First-principles data

compound  symmetry  method  threshold energy for direct absorption of 10 per micrometer [eV]  α_direct at λ = 589 nm [per μm]  limiting efficiency of a 0.5-micrometre-thick solar cell based on the direct absorption spectrum [%]
cubic SnHfSrRaO6  No. 216  r²SCAN shifted to the HSE06 gap  6.67  0.00  0.0
Li6CoBr8  Fm-3m  r²SCAN+U shifted to the HSE06 gap  4.86  0.00  0.0